Calculated properties

Within r2SCAN meta-GGA, CrFeTa2 in Cmcm is found to have an abs(CQ) for Cr of 15.0 MHz, a maximum chromium nuclear quadrupole resonance (NQR) frequency of 7.72 MHz, a principal EFG component Vzz at the Fe site of 2.47 ×10²¹ V/m² and an electric field gradient asymmetry η at the iron nucleus of 0.64.
Within r2SCAN meta-GGA, alpha-alane (AlH3) is found to have an abs(CQ) for H of 0.093 MHz and a maximum hydrogen nuclear quadrupole resonance (NQR) frequency of 0.073 MHz.
Within r²SCAN+rVV10, I6In2MgSr in R3 is found to have an abs(CQ) for Mg of 0.337 MHz and a maximum magnesium nuclear quadrupole resonance (NQR) frequency of 0.101 MHz.
BeO in I4/m was studied in r2SCAN meta-GGA, where its abs(CQ) for O equals 1.18 MHz and its maximum oxygen nuclear quadrupole resonance (NQR) frequency equals 0.324 MHz.
NbTa6 in R-3 was studied in r2SCAN meta-GGA, where its abs(CQ) for Nb equals 11.7 MHz and its maximum niobium nuclear quadrupole resonance (NQR) frequency equals 1.94 MHz.
Within r2SCAN meta-GGA, CCoTi in P-62m is found to have an abs(CQ) for Co of 5.66 MHz and a maximum cobalt nuclear quadrupole resonance (NQR) frequency of 1.16 MHz.
As2Au3K2Rb in R-3m was studied in r²SCAN+rVV10, where its abs(CQ) for K equals 1.19 MHz, its maximum potassium nuclear quadrupole resonance (NQR) frequency equals 0.596 MHz, its principal EFG component Vzz at the As site equals 1.00 ×10²¹ V/m², its electric field gradient asymmetry η at the arsenic nucleus equals 0.00, its abs(CQ) for As equals 7.53 MHz and its maximum arsenic nuclear quadrupole resonance (NQR) frequency equals 3.77 MHz.
AsZnZr2 in Amm2 was studied in r2SCAN meta-GGA, where its abs(CQ) for As equals 34.5 MHz and its maximum arsenic nuclear quadrupole resonance (NQR) frequency equals 17.7 MHz.
CaZn4Ga3 in P4/mmm was studied in r2SCAN meta-GGA, where its abs(CQ) for Zn equals 2.96 MHz and its maximum zinc nuclear quadrupole resonance (NQR) frequency equals 0.818 MHz.
NaV2AsO8 in C2/m was studied in r2SCAN meta-GGA, where its abs(CQ) for V equals 2.93 MHz, its maximum vanadium nuclear quadrupole resonance (NQR) frequency equals 0.587 MHz, its principal EFG component Vzz at the As site equals -1.74 ×10²¹ V/m², its electric field gradient asymmetry η at the arsenic nucleus equals 0.86, its abs(CQ) for As equals 13.0 MHz and its maximum arsenic nuclear quadrupole resonance (NQR) frequency equals 7.29 MHz.
Au2Ca2Zn in Immm was studied in r2SCAN meta-GGA, where its abs(CQ) for Zn equals 19.7 MHz and its maximum zinc nuclear quadrupole resonance (NQR) frequency equals 5.89 MHz.
Ag2PRbS2Se2 in C2 was studied in r²SCAN+rVV10, where its abs(CQ) for S equals 31.0 MHz and its maximum sulfur nuclear quadrupole resonance (NQR) frequency equals 16.3 MHz.
VPtAl2 in P4/mmm was studied in r2SCAN meta-GGA, where its abs(CQ) for Al equals 2.67 MHz and its maximum aluminum nuclear quadrupole resonance (NQR) frequency equals 0.788 MHz.
AgCsRb2S2 in Pnnm was studied in r²SCAN+rVV10, where its abs(CQ) for S equals 12.3 MHz and its maximum sulfur nuclear quadrupole resonance (NQR) frequency equals 6.16 MHz.
Within r²SCAN+rVV10, GeKPuSe4 in P21 is found to have an abs(CQ) for Ge of 8.32 MHz and a maximum germanium nuclear quadrupole resonance (NQR) frequency of 1.32 MHz.
Within r2SCAN meta-GGA, GaInMg2Sr in I4mm is found to have an abs(CQ) for Mg of 2.27 MHz, a maximum magnesium nuclear quadrupole resonance (NQR) frequency of 0.672 MHz, a principal EFG component Vzz at the In site of -4.01 ×10²¹ V/m², an electric field gradient asymmetry η at the indium nucleus of 0.00, an abs(CQ) for In of 74.9 MHz and a maximum indium nuclear quadrupole resonance (NQR) frequency of 12.5 MHz.